{"formula": "HgCuAgGeSe4", "sg": "#82", "xc": "r²SCAN", "lowest q = 0 optical phonon frequency ν_opt (minus sign if imaginary) [cm-1]": 24.28, "average lattice thermal conductivity at 300 K [W m-1 K-1]": 0.781, "lattice thermal conductivity in the c direction at 300 K [W m-1 K-1]": 0.696, "lattice thermal conductivity (κxx + κyy + κzz)/3 at 300 K with one isotope per element [W m-1 K-1]": 0.786}
{"formula": "V5CoSi2", "sg": "P-4m2", "case": "+1.2% uniaxial strain along [110]", "xc": "r²SCAN", "average volume per atom [Å³ per atom]": 12.4}
{"formula": "Bi3Ni", "sg": "#62", "xc": "r2SCAN+rVV10", "relative change in cell parameter a (%) for a relative volume change of 1%": 0.38, "relative change in lattice constant b (%) for a volume expansion of 1%": 0.02, "per cent change in c-axis length for a unit-cell volume change of 1 per cent": 0.60}
{"formula": "SnZrY", "sg": "#129", "xc": "PBEsol", "D(E) averaged from about 0.2 eV below to about 0.2 eV above EF [states/eV per atom]": 0.873, "isotropic shear modulus μ (Hill approximation) [GPa]": 33.73, "VRH-averaged elastic modulus E [GPa]": 88.65, "elastic stiffness constant C11 [GPa]": 104.3, "elastic stiffness constant C12 [GPa]": 77.34, "elastic stiffness constant C13 [GPa]": 47.82}
{"formula": "Zn3RhBa2", "sg": "#69", "xc": "r²SCAN", "nearest-neighbour Rh–Zn distance [Å]": 2.50, "nearest-neighbour Ba–Rh distance [Å]": 3.33, "nearest-neighbour Ba–Zn distance [Å]": 3.41}
{"formula": "rhombohedral AlBiO3", "sg": "#161", "case": "-1% biaxial strain in the (11-20) plane", "xc": "PBEsol", "E(ε) − E(0) [meV per atom]": 2.189, "avg. in-plane stress (+ = tension) [GPa]": -2.881}
{"formula": "ZnFe2MnC", "sg": "#123", "xc": "r²SCAN", "d(log moment)/d(log volume)": 1.07, "B [GPa]": 137}
{"formula": "Ru2CoNb", "sg": "#123", "xc": "r²SCAN", "unscreened Drude plasma energy [eV]": 5.52, "lowest plasmon energy [eV]": 10.21, "solar-weighted absorptance of an optically thick sample [%]": 32, "daylight transmission at 10 nm thickness [%]": 10, "⟨ε2^inter⟩ (800–2500 nm)": 57}
{"formula": "amorphous Sn42Mg30Zr20Zn8 oxide", "xc": "r2SCAN+rVV10", "remark": "a learned potential made the glass; this method failed its lab check; its conductivities tend to be low", "κAF(600 K) [W m-1 K-1]": 1.03}
{"formula": "CrAlCa2O5", "sg": "#46", "xc": "r2SCAN+U", "total magnetic moment per atom [Bohr magnetons per atom]": 0.00}
{"formula": "Pt3Sb", "sg": "#139", "case": "n-type carriers", "xc": "r2SCAN+SOC", "remark": "The undoped crystal's own electrons and holes change the coefficient by 10 μV/K or more up to 10²¹ per cm³ at 300 K, up to 10²¹ at 600 K and up to 10²¹ at 900 K, and the second set's often at heavier doping and lower temperature too. Those values hang on the overlap, and on giving electrons and holes the same relaxation time. HSE06 gives these bands no gap", "maximum power factor per unit relaxation time (PF/τ) at 300 K [×10¹⁰ W/(m K² s)]": 0.24, "maximum power factor per unit relaxation time (PF/τ) at 600 K [×10¹⁰ W/(m K² s)]": 0.47, "maximum power factor per unit relaxation time (PF/τ) at 900 K [×10¹⁰ W/(m K² s)]": 1.5}
{"formula": "RuLa8Ge2", "sg": "#12", "xc": "r²SCAN", "La-5d N(EF) per eV per La atom": 0.90, "La-4f N(EF) per eV per La atom": 0.091, "Ru-4d N(EF) per eV per Ru atom": 0.35, "Ge-4s N(EF) per eV per Ge atom": 0.021, "Ge-4p N(EF) per eV per Ge atom": 0.24}
{"formula": "V(110)/ZrO2-terminated BaZrO3(001) (cubic perovskite structure) stack", "xc": "r2SCAN+rVV10", "remark": "this method failed a lab check: a work of adhesion's change between two substrates", "ideal work of separation (W_sep) [J m⁻²]": 1.91, "min(W_sep, 2γ_metal) [J m⁻²]": 1.91, "contact angle [deg]": 110}
{"formula": "Cs3TeSe", "sg": "P-6", "xc": "r2SCAN+rVV10", "11 component of the elastic stiffness tensor in Voigt notation [GPa]": 20.7, "12 component of the elastic stiffness tensor in Voigt notation [GPa]": 11.4, "13 component of the elastic stiffness tensor in Voigt notation [GPa]": 10.9, "33 component of the elastic stiffness tensor in Voigt notation [GPa]": 21.9, "44 component of the elastic stiffness tensor in Voigt notation [GPa]": 8.7}
{"formula": "RuNd2NaO6", "sg": "#14", "case": "at 600 K", "xc": "r²SCAN", "a-axis lattice thermal conductivity of a single 100 nm grain [W m-1 K-1]": 1.4, "κL along b in a single 100 nm grain [W m-1 K-1]": 1.6, "lattice contribution to the thermal conductivity along c within one grain of size 100 nm [W m-1 K-1]": 1.4}
{"formula": "Ag2GeTe3", "sg": "#9", "case": "hole carriers", "xc": "HSE06+SOC", "peak τ-scaled power factor σS²/τ at 300 K under the constraint abs(S) ≥ 100 μV K⁻¹ [×10¹⁰ W/(m K² s)]": 4.8}